monoclinic EuVSi$_{2}$O$_{7}$ (space group C2, no. 5) | r2SCAN+U | resistivity–mean free path product along the worst axis: 494 ×10⁻¹⁶ Ω m² | current spin polarization: 100 %
monoclinic FrPtSb (space group P2$_{1}$/c, no. 14) | r2SCAN+rVV10 | resistivity–mean free path product along the worst axis: 188 ×10⁻¹⁶ Ω m²
orthorhombic Hf$_{7}$B$_{6}$CN$_{2}$ (space group Cmmm, no. 65) | DFT (r2SCAN) | resistivity–mean free path product along the worst axis: 65.2 ×10⁻¹⁶ Ω m²
orthorhombic Sc$_{3}$Te$_{4}$ (space group Cmmm, no. 65) | r2SCAN+rVV10 | resistivity–mean free path product along the worst axis: 31.1 ×10⁻¹⁶ Ω m²
orthorhombic La$_{2}$Ir$_{5}$Cu$_{5}$ (space group Pmmm, no. 47) | DFT (r2SCAN) | resistivity–mean free path product along the worst axis: 31.9 ×10⁻¹⁶ Ω m²
Ba3Ag2Zn4 (space group C2/m) | DFT (r2SCAN) | resistivity–mean free path product along the worst axis: 20.6 ×10⁻¹⁶ Ω m²
In8Ga2Sn (space group C2/m) | DFT (r2SCAN) | resistivity–mean free path product along the worst axis: 10.9 ×10⁻¹⁶ Ω m²
orthorhombic Y$_{4}$NiSn$_{8}$ (space group Pmm2, no. 25) | DFT (r2SCAN) | resistivity–mean free path product along the worst axis: 76.5 ×10⁻¹⁶ Ω m²
VFe3Si4 (space group R3) | DFT (r2SCAN) | resistivity–mean free path product along the worst axis: 59.4 ×10⁻¹⁶ Ω m²
monoclinic C$_{8}$H$_{4}$Cl$_{2}$CuN$_{2}$S$_{4}$ (space group C2/m, no. 12) | r2SCAN+rVV10 | resistivity–mean free path product along the worst axis: 525 ×10⁻¹⁶ Ω m² | current spin polarization: -71 %
orthorhombic Mg$_{5}$Rh$_{2}$Pt (space group Pbam, no. 55) | DFT (r2SCAN) | resistivity–mean free path product along the worst axis: 19.6 ×10⁻¹⁶ Ω m²
monoclinic Ag$_{3}$Mn$_{2}$Cl$_{8}$ (space group C2/m, no. 12) | r2SCAN+U+rVV10 | resistivity–mean free path product along the worst axis: 785 ×10⁻¹⁶ Ω m² | current spin polarization: 100 %
orthorhombic La$_{3}$Ir$_{2}$Ge$_{3}$ (space group Cmcm, no. 63) | DFT (r2SCAN) | resistivity–mean free path product along the worst axis: 53.9 ×10⁻¹⁶ Ω m²
monoclinic Mg$_{2}$Cu$_{2}$In (space group C2/m, no. 12) | DFT (r2SCAN) | resistivity–mean free path product along the worst axis: 17.8 ×10⁻¹⁶ Ω m²
rhombohedral Ti$_{2}$SnS (space group R3m, no. 160) | DFT (r2SCAN) | resistivity–mean free path product along the worst axis: 27.2 ×10⁻¹⁶ Ω m²
tetragonal La$_{2}$Pt$_{3}$AgGe$_{4}$ (space group P$\bar{4}$m2, no. 115) | DFT (r2SCAN) | resistivity–mean free path product along the worst axis: 24.9 ×10⁻¹⁶ Ω m²
Sr3Au4As2 (space group C2/m) | r2SCAN+rVV10 | resistivity–mean free path product along the worst axis: 883 ×10⁻¹⁶ Ω m²
monoclinic CuMnTe$_{4}$ (space group P2$_{1}$/c, no. 14) | r2SCAN+rVV10 | resistivity–mean free path product along the worst axis: 41.4 ×10⁻¹⁶ Ω m² | current spin polarization: 67 %
trigonal MgZrAu$_{2}$Zn$_{2}$ (space group P$\bar{3}$m1, no. 164) | DFT (r2SCAN) | resistivity–mean free path product along the worst axis: 12.4 ×10⁻¹⁶ Ω m²
LaY2Al3 (space group P4/mmm) | DFT (r2SCAN) | resistivity–mean free path product along the worst axis: 39.8 ×10⁻¹⁶ Ω m²
orthorhombic Ba$_{2}$AuP$_{3}$ (space group Fmmm, no. 69) | r2SCAN+rVV10 | resistivity–mean free path product along the worst axis: 101 ×10⁻¹⁶ Ω m²
orthorhombic ErCrB$_{4}$ (space group Pbam, no. 55) | DFT (r2SCAN) | resistivity–mean free path product along the worst axis: 315 ×10⁻¹⁶ Ω m²
tetragonal Pd$_{3}$Pt$_{2}$ (space group I4/mmm, no. 139) | DFT (r2SCAN) | resistivity–mean free path product along the worst axis: 6.66 ×10⁻¹⁶ Ω m² | current spin polarization: -5 %
hexagonal SrRh$_{6}$Ge$_{4}$ (space group P$\bar{6}$m2, no. 187) | DFT (r2SCAN) | resistivity–mean free path product along the worst axis: 23.4 ×10⁻¹⁶ Ω m²
trigonal LiYbGaF$_{6}$ (space group P$\bar{3}$1c, no. 163) | DFT (r2SCAN) | resistivity–mean free path product along the worst axis: 184 ×10⁻¹⁶ Ω m²
MgAuAl (space group Pnma) | DFT (r2SCAN) | resistivity–mean free path product along the worst axis: 16.5 ×10⁻¹⁶ Ω m²
delta-Ni$_{5}$Ga$_{3}$ | DFT (r2SCAN) | resistivity–mean free path product along the worst axis: 16.6 ×10⁻¹⁶ Ω m²
orthorhombic Sc$_{5}$Sb$_{2}$Te$_{2}$ (space group Cmce, no. 64) | DFT (r2SCAN) | resistivity–mean free path product along the worst axis: 33.6 ×10⁻¹⁶ Ω m² | current spin polarization: -3 %
orthorhombic ZrWSi (space group Pnma, no. 62) | DFT (r2SCAN) | resistivity–mean free path product along the worst axis: 28.8 ×10⁻¹⁶ Ω m²
Ti2PtGa (space group P4/mmm) | DFT (r2SCAN) | resistivity–mean free path product along the worst axis: 22.9 ×10⁻¹⁶ Ω m²
orthorhombic Ba$_{2}$Pd$_{5}$As$_{4}$ (space group Fmmm, no. 69) | DFT (r2SCAN) | resistivity–mean free path product along the worst axis: 28.1 ×10⁻¹⁶ Ω m²
tetragonal Hf$_{3}$Ru$_{2}$Au (space group P4/mmm, no. 123) | DFT (r2SCAN) | resistivity–mean free path product along the worst axis: 21.5 ×10⁻¹⁶ Ω m²